Simulation summary

With r2SCAN meta-GGA, we obtain for RbGa(HPO3)2 [P63mc] a mean Bader basin volume (Rb) of 25.4 Å³, a mean Bader basin volume (Ga) of 6.7 Å³, a mean Bader basin volume (H) of 8.8 Å³, a mean Bader basin volume (P) of 3.6 Å³ and a mean Bader basin volume (O) of 15.3 Å³.

With r2SCAN+rVV10, we obtain for Br6GdLiRb2 [#225] a mean Bader basin volume (Rb) of 31.2 Å³, a mean Bader basin volume (Li) of 3.7 Å³, a mean Bader basin volume (Gd) of 16.5 Å³ and a mean Bader basin volume (Br) of 40.3 Å³.

Calculations on Cl2CsIn [#12] with r2SCAN+rVV10 yield a mean Bader basin volume (Cs) of 38.7 Å³, a mean Bader basin volume (In) of 34.7 Å³ and a mean Bader basin volume (Cl) of 34.0 Å³.

Calculations on NaCmI4 [#2] with r2SCAN+rVV10 yield a mean Bader basin volume (Na) of 10.7 Å³, a mean Bader basin volume (Cm) of 21.6 Å³ and a mean Bader basin volume (I) of 48.3 Å³.

Calculations on Ba3PbTa2O9 [P-3m1] with r2SCAN meta-GGA yield a mean Bader basin volume (Ba) of 23.9 Å³, a mean Bader basin volume (Pb) of 19.8 Å³, a mean Bader basin volume (Ta) of 9.1 Å³ and a mean Bader basin volume (O) of 14.2 Å³.

Calculations on Zr4NbZn5 [P4/mmm] with r2SCAN meta-GGA yield a mean Bader basin volume (Zr) of 16.7 Å³, a mean Bader basin volume (Nb) of 17.4 Å³ and a mean Bader basin volume (Zn) of 19.0 Å³.

Calculations on GeWZr [#62] with r2SCAN meta-GGA yield a mean Bader basin volume (Zr) of 14.3 Å³, a mean Bader basin volume (W) of 19.2 Å³ and a mean Bader basin volume (Ge) of 18.9 Å³.

Calculations on Ag2Cl6KRh [#148] with r2SCAN+rVV10 yield a mean Bader basin volume (K) of 21.5 Å³, a mean Bader basin volume (Ag) of 20.1 Å³, a mean Bader basin volume (Rh) of 13.1 Å³ and a mean Bader basin volume (Cl) of 28.3 Å³.